With PET-OMAD-S (machine-learned potential), we obtain for Cd2BeSeTe2 [Imm2, no. 44] a lowest optical-branch frequency at the BZ center (negative for an imaginary mode) of 36.10 cm^-1, a mean coefficient of linear thermal expansion at T = 300 K of 6.931 ×10⁻⁶ K⁻¹, a mean Gruneisen parameter ⟨γ⟩ (300 K) of 0.734, a heat capacity C_p at 300 K of 140.76 J/(mol K) and an absolute entropy at 298.15 K of 238.50 J/(mol K).
Calculations on CaAg2La [Fm-3m, no. 225] with r²SCAN yield a lowest optical-branch frequency at the BZ center (negative for an imaginary mode) of 56.93 cm^-1, a mean coefficient of linear thermal expansion at T = 300 K of 15.81 ×10⁻⁶ K⁻¹, a mean Gruneisen parameter ⟨γ⟩ (300 K) of 1.507, a heat capacity C_p at 300 K of 102.00 J/(mol K) and an absolute entropy at 298.15 K of 194.76 J/(mol K).
Calculations on AsNO [I212121, no. 24] with PET-OMAD-S (machine-learned potential) yield a lowest optical-branch frequency at the BZ center (negative for an imaginary mode) of 175.4 cm^-1, a mean coefficient of linear thermal expansion at T = 300 K of 5.322 ×10⁻⁶ K⁻¹, a mean Gruneisen parameter ⟨γ⟩ (300 K) of 0.318, a heat capacity C_p at 300 K of 52.56 J/(mol K) and an absolute entropy at 298.15 K of 54.90 J/(mol K).
With r²SCAN, we obtain for ordered In0.5Al0.5P0.5Sb0.5 [P-4m2, no. 115] a lowest optical-branch frequency at the BZ center (negative for an imaginary mode) of 49.74 cm^-1, a mean coefficient of linear thermal expansion at T = 300 K of 4.964 ×10⁻⁶ K⁻¹, a mean Gruneisen parameter ⟨γ⟩ (300 K) of 0.662, a heat capacity C_p at 300 K of 45.56 J/(mol K) and an absolute entropy at 298.15 K of 64.24 J/(mol K).
Calculations on GaAl4As2Bi3 [I-4m2, no. 119] with r²SCAN yield a lowest optical-branch frequency at the BZ center (negative for an imaginary mode) of 35.59 cm^-1, a mean coefficient of linear thermal expansion at T = 300 K of 4.794 ×10⁻⁶ K⁻¹, a mean Gruneisen parameter ⟨γ⟩ (300 K) of 0.573, a heat capacity C_p at 300 K of 230.3 J/(mol K) and an absolute entropy at 298.15 K of 355.7 J/(mol K).
Calculations on Ca3SSe2 [Immm, no. 71] with GGA-PBEsol yield a lowest optical-branch frequency at the BZ center (negative for an imaginary mode) of 108.6 cm^-1, a one-third of the trace of the high-frequency dielectric tensor of 5.637, a mean coefficient of linear thermal expansion at T = 300 K of 14.04 ×10⁻⁶ K⁻¹, a mean Gruneisen parameter ⟨γ⟩ (300 K) of 1.440, a heat capacity C_p at 300 K of 143.88 J/(mol K) and an absolute entropy at 298.15 K of 196.92 J/(mol K).
With r²SCAN, we obtain for GaAl2N3 [Cmc21, no. 36] a lowest optical-branch frequency at the BZ center (negative for an imaginary mode) of 181.6 cm^-1, a mean coefficient of linear thermal expansion at T = 300 K of 3.145 ×10⁻⁶ K⁻¹, a mean Gruneisen parameter ⟨γ⟩ (300 K) of 0.804, a heat capacity C_p at 300 K of 94.62 J/(mol K) and an absolute entropy at 298.15 K of 69.42 J/(mol K).
Calculations on YVB4 [P6/mmm, no. 191] with PET-OMAD-S (machine-learned potential) yield a lowest optical-branch frequency at the BZ center (negative for an imaginary mode) of 205.9 cm^-1, a mean coefficient of linear thermal expansion at T = 300 K of 5.105 ×10⁻⁶ K⁻¹, a linear thermal expansion coefficient perpendicular to the c axis at 300 K of 4.733 ×10⁻⁶ K⁻¹, a CTE ∥ c at 300 K of 5.851 ×10⁻⁶ K⁻¹, a mean Gruneisen parameter ⟨γ⟩ (300 K) of 1.095 and a heat capacity C_p at 300 K of 98.22 J/(mol K).
Calculations on CuHg2BS4 [I-4] with r²SCAN yield a lowest optical-branch frequency at the BZ center (negative for an imaginary mode) of 34.20 cm^-1, a mean coefficient of linear thermal expansion at T = 300 K of 9.066 ×10⁻⁶ K⁻¹, a mean Gruneisen parameter ⟨γ⟩ (300 K) of 1.168, a heat capacity C_p at 300 K of 175.20 J/(mol K) and an absolute entropy at 298.15 K of 260.72 J/(mol K).
Calculations on BaPbTe2 [R-3m] with r²SCAN yield a lowest optical-branch frequency at the BZ center (negative for an imaginary mode) of 40.13 cm^-1, a mean coefficient of linear thermal expansion at T = 300 K of 18.35 ×10⁻⁶ K⁻¹, a mean Gruneisen parameter ⟨γ⟩ (300 K) of 1.933, a heat capacity C_p at 300 K of 101.80 J/(mol K) and an absolute entropy at 298.15 K of 212.56 J/(mol K).
Calculations on PdCoO2 delafossite with GGA-PBEsol yield a lowest optical-branch frequency at the BZ center (negative for an imaginary mode) of 160.9 cm^-1, a mean coefficient of linear thermal expansion at T = 300 K of 6.205 ×10⁻⁶ K⁻¹, a linear thermal expansion coefficient perpendicular to the c axis at 300 K of 6.937 ×10⁻⁶ K⁻¹, a CTE ∥ c at 300 K of 4.741 ×10⁻⁶ K⁻¹, a mean Gruneisen parameter ⟨γ⟩ (300 K) of 1.420 and a heat capacity C_p at 300 K of 72.36 J/(mol K).
With PET-OMAD-S (machine-learned potential), we obtain for half-Heusler HfRhBi a lowest optical-branch frequency at the BZ center (negative for an imaginary mode) of 135.6 cm^-1, a mean coefficient of linear thermal expansion at T = 300 K of 9.535 ×10⁻⁶ K⁻¹, a mean Gruneisen parameter ⟨γ⟩ (300 K) of 2.017, a heat capacity C_p at 300 K of 73.41 J/(mol K) and an absolute entropy at 298.15 K of 116.13 J/(mol K).